First-principles data

- CsRbZrCl6 [P-31c]: r2SCAN+rVV10 unit cell volume (18 atoms) 640.4 Å³
- KNaMoF₆ [P3̄1c, no. 163]: r2SCAN+U unit cell volume (Z = 2) 309.2 Å³
- Ti₃Ni₂Cu [P3̄m1, no. 164]: r2SCAN unit cell volume 82.32 Å³, number of formula units Z 1, volume per atom 13.72 Å³
- ordered RbKSe₀.₇₅S₀.₂₅ [Pm, no. 6]: HSE06 unit cell volume (12 atoms) 427.8 Å³, volume per atom 35.65 Å³
- MnPdNi [P-6m2]: r2SCAN unit cell volume 40.27 Å³, number of atoms in the cell 3
- RuCo₂NiAl₂ [P3m1, no. 156]: HSE06 unit cell volume 73.94 Å³, number of atoms in the cell 6, volume per atom 12.32 Å³
- CrRu₅Al₄ [P4/mmm, no. 123]: r2SCAN unit cell volume 132.0 Å³, number of atoms in the cell 10
- Ba2SrCa [F-43m]: r2SCAN+SOC unit cell volume 898.7 Å³, number of atoms in the cell 16, volume per atom 56.17 Å³
- SrMg₂Ti₂O₇ [P1, no. 1]: HSE06 unit cell volume (Z = 2) 266.8 Å³
- chalcopyrite CuAlS₂ [I4̄2d, no. 122]: r2SCAN unit cell volume 293.8 Å³, number of formula units Z 4
- Ti4S5TeSe2 [Cm]: PBEsol unit cell volume (24 atoms) 486.8 Å³
- BiAsTe [Pnma, no. 62]: PET-MAD-S 1.6 (machine-learned potential) unit cell volume (12 atoms) 378.2 Å³, volume per atom 31.52 Å³